{"formula": "crystalline Hf3V on amorphous HfO2", "xc": "r2SCAN with HSE06 band edges", "remark": "a learned potential made the glass; doubtful", "hole barrier [eV]": 4.303}
{"formula": "film of crystalline Nb₃MoN₄ on ZrO₂, with 2 O/nm² at the interface", "xc": "r2SCAN with HSE06 band edges", "remark": "a learned potential made the glass; doubtful", "hole barrier [eV]": 3.646}